Within the study of a defect (r2SCAN+rVV10, along one configuration coordinate), vanadium replacing As in As16S17 (P1) is found to have a width of the defect's emission band at half its height, at 300 K of 0.39 eV and a defect's Huang-Rhys factor of 32.3.